When NdFeO3 (Pnma) is calculated with r2SCAN+U, the largest sphere-integrated spin magnetic moment (4f moments omitted) is 3.93 μB, the mean spin splitting ⟨ΔE<sub>s</sub>⟩ of the filled bands (topmost 1 eV) is 0.010 eV, the splitting between spin-up and spin-down bands averaged over the bottom 1 eV of empty states is 0.004 eV and the total energy of the lowest non-AM ordering minus that of the lowest AM ordering is 32 meV per magnetic atom.